{"formula": "potassium promethium yttrium selenide K3PmY2Se6", "sg": "C2/m, #12", "xc": "r2SCAN+rVV10", "effective hole mass parallel to a [m_e]": 0.53, "hole effective mass along b [m_e]": 0.53, "hole effective mass perpendicular to the ab plane [m_e]": 2.9}
{"formula": "scandium zirconium niobium nitride Sc2Zr3NbN6", "sg": "C2/m, #12", "xc": "r2SCAN", "electric field gradient Vzz at Sc [×10²¹ V/m²]": -0.32, "quadrupole asymmetry parameter for scandium": 0.14, "absolute value of the nuclear quadrupole coupling constant of scandium [MHz]": 1.70, "highest Sc NQR frequency [MHz]": 0.364, "electric field gradient Vzz at Nb [×10²¹ V/m²]": 0.95, "quadrupole asymmetry parameter for niobium": 0.73}
{"formula": "wolfram", "case": "uniaxial strain ∥ [110]: +1.5%", "xc": "PBEsol", "electron-phonon coupling constant λ": 0.301, "electronic mean free path at room temperature [nm]": 16.94, "measured": "unstrained W (Im-3m): electron–phonon coupling constant 0.28 (bulk value)"}
{"formula": "Cu2CoSiO5", "sg": "C2/m", "xc": "r2SCAN+U", "elastic shear modulus [GPa]": 44.1, "E-modulus [GPa]": 118, "Poisson's ratio (μ)": 0.34, "mass density [g/cm3]": 4.75, "bulk modulus B [GPa]": 117, "elastic anisotropy index Aᵁ": 1.8}
{"formula": "strontium gallium aluminum germanide Sr3GaAlGe2", "sg": "Imm2, #44", "xc": "r2SCAN", "nearest-neighbour Ga–Al distance [angstrom]": 2.48, "nearest-neighbour Al–Ge distance [angstrom]": 2.54, "nearest-neighbour Ga–Ge distance [angstrom]": 2.56, "nearest-neighbour Sr–Ga distance [angstrom]": 3.30, "nearest-neighbour Sr–Al distance [angstrom]": 3.32}
{"formula": "Mg2PSe", "sg": "R3m, #160", "xc": "r2SCAN", "m* of holes parallel to the (001) plane [m_e]": 0.72}
{"formula": "lanthanum ruthenium rhodium silicide La2Ru3RhSi4", "sg": "P-4m2, #115", "xc": "r2SCAN", "cell volume per atom [Å3/atom]": 17.8}
{"formula": "intermetallic FePt4Pd", "sg": "P4/mmm, #123", "case": "↑↑↓ spin order", "xc": "PBEsol", "remark": "doubtful", "N(E) within ~0.4 eV of EF [states/eV per atom]": 1.309, "maximum local spin moment [μ_B]": 2.922, "total energy with respect to the ferromagnetically initialised state [meV per Fe atom]": 93.99}
{"formula": "Zn2GeSiP4", "sg": "I-4", "case": "Al on Si's site", "xc": "r2SCAN with HSE06 band edges", "(0/-1) level relative to the valence band maximum [eV]": 0.04, "(0/-1) level's depth below the conduction band minimum [eV]": 1.85}
{"formula": "cesium manganese fluoride Cs3MnF5", "sg": "I4/mcm, #140", "xc": "HSE06", "calculated energy band gap [eV]": 5.34}
{"formula": "C2H3F2NO", "sg": "P21/c, #14", "xc": "r2SCAN+rVV10", "bulk modulus [GPa]": 19}
{"formula": "intermetallic Rh2CrSn", "sg": "I4/mmm, #139", "case": "(001) face, top layer a half layer of CrSn, then 2 Rh", "xc": "r2SCAN", "outward displacement of the outermost Sn atoms relative to the slab centre [angstrom]": -0.24, "outward displacement of the outermost Cr atoms relative to the slab centre [angstrom]": -0.27}
{"formula": "strontium chromium oxide Sr2Cr3O8", "sg": "P-1, #2", "case": "(011) face, top layer O, then O and SrCr, from the bulk band edges", "xc": "HSE06", "CBM depth below vacuum [eV]": 3.54}
{"formula": "intermetallic Ti2Pd6Cu", "sg": "Fmmm, #69", "xc": "r2SCAN", "Ti 3d PDOS at EF (states/eV/Ti atom)": 1.14, "Pd 4d PDOS at EF (states/eV/Pd atom)": 0.21, "Cu 3d PDOS at EF (states/eV/Cu atom)": 0.11}
{"formula": "bismuth indium sulfide BiInS", "sg": "C2/m, #12", "case": "negative charge carriers (e⁻)", "xc": "HSE06 + SOC", "largest ratio of power factor to scattering time at room temperature [×10¹⁰ W/(m K² s)]": 3.2, "largest ratio of power factor to scattering time at 600 K [×10¹⁰ W/(m K² s)]": 9.7, "largest ratio of power factor to scattering time at 900 K [×10¹⁰ W/(m K² s)]": 26}
{"formula": "copper zinc molybdenum oxide CuZnMo2O8", "sg": "P1, #1", "xc": "r2SCAN", "me* [m_e]": 30.00}
{"formula": "intermetallic LaAuZn2In", "sg": "I-4m2, #119", "xc": "r2SCAN", "mean net atomic charge of La from Bader analysis [e]": 1.56, "mean net atomic charge of Au from Bader analysis [e]": -1.08, "mean net atomic charge of Zn from Bader analysis [e]": -0.22, "mean net atomic charge of In from Bader analysis [e]": -0.03}
{"formula": "yttrium nickel boride Y3Ni19B10", "sg": "C2/m, #12", "xc": "r2SCAN", "remark": "metallic, and in good metals electrons carry most of the heat", "Pugh ratio (K/G)": 2.49, "vl [km s⁻¹]": 6.62, "transverse sound velocity [km s⁻¹]": 3.38, "mean sound speed [km s⁻¹]": 3.79, "characteristic Debye temperature Θ [K]": 522, "minimum lattice thermal conductivity [W m-1 K-1]": 1.6}
{"formula": "thulium nickel germanide TmNi2Ge2", "sg": "I4/mmm, #139", "xc": "r2SCAN", "imaginary part of the interband dielectric function at 3 eV": 10, "imaginary part of the interband dielectric function at 5 eV": 8.6}
{"formula": "La2NiP2", "sg": "P63/mmc", "case": "wavelength: 633, thickness: 10", "xc": "PBEsol", "CIELAB yellow-blue coordinate b*": 5, "CIE 1976 a,b chroma": 7, "α_sol (flat surface) [%]": 58, "light transmittance τv of a layer of thickness 10 nm under daylight illumination [%]": 38, "width of the hyperbolic energy window [eV]": 0.00, "polarised reflectance contrast ΔR at 633 nm [points]": 2}
{"formula": "intermetallic Sc2OsZn", "sg": "P4/mmm, #123", "xc": "r2SCAN", "D(EF) [per eV per atom]": 0.51}
{"formula": "Au2GaAlSe4", "sg": "I-4", "xc": "HSE06", "calculated energy band gap [eV]": 0.73}
{"formula": "intermetallic NdRhSn", "sg": "P-62m, #189", "xc": "r2SCAN", "elastic shear modulus [GPa]": 33.3, "E-modulus [GPa]": 90.6, "Poisson's ratio (μ)": 0.36, "mass density [g/cm3]": 9.11, "bulk modulus B [GPa]": 108, "elastic anisotropy index Aᵁ": 0.61}
{"formula": "orthorhombic barium indium oxide", "case": "gap: own, wavelength: 589, thickness: 500", "xc": "r2SCAN", "calculated absorption onset offset E_onset − Eg [eV]": 0.82, "calculated Kane parameter Ep for the transition across the lowest direct bandgap [eV]": 0.00, "n(589 nm)": 2.06, "optical birefringence at 589 nm": 0.095}
{"formula": "rubidium tin fluoride RbSnF5", "sg": "C2/c, #15", "xc": "r2SCAN", "mh at 7° to [100] [m_e]": 33}
{"formula": "barium nickel rhodium arsenide BaNiRhAs2", "sg": "I-4m2, #119", "xc": "r2SCAN", "elastic shear modulus [GPa]": 22.7, "E-modulus [GPa]": 61.4, "Poisson's ratio (μ)": 0.35, "mass density [g/cm3]": 7.10, "bulk modulus B [GPa]": 70.3, "elastic anisotropy index Aᵁ": 2.1}
{"formula": "lithium lead bismuth selenide LiPb2BiSe4", "sg": "P2/m, #10", "xc": "r2SCAN+rVV10", "mean net atomic charge of Li from Bader analysis [e]": 0.91, "mean net atomic charge of Pb from Bader analysis [e]": 0.94, "mean net atomic charge of Bi from Bader analysis [e]": 1.14, "mean net atomic charge of Se from Bader analysis [e]": -0.98}
{"formula": "Ag2InBSe4", "sg": "I-4, #82", "xc": "HSE06", "calculated Eg^dir [eV]": 1.63, "calculated energy gap including spin-orbit interaction [eV]": 1.50}
{"formula": "intermetallic SrY2In2", "sg": "P4/mbm, #127", "xc": "r2SCAN", "magnetization M [μB/atom]": 0.24}
{"formula": "La4SbAsTe2", "sg": "P2/m, #10", "xc": "r2SCAN+rVV10", "cell volume per atom [Å3/atom]": 33.0}
{"formula": "titanium niobium germanide Ti2Nb3Ge3", "sg": "Cmcm, #63", "xc": "r2SCAN", "mass density [g/cm3]": 7.55}
{"formula": "NiN2Se2", "sg": "C2/m, #12", "xc": "r2SCAN+rVV10", "energy above the convex hull [meV atom⁻¹]": 43, "cohesive energy of the solid [eV/atom]": 4.16, "mass density [g/cm3]": 4.08}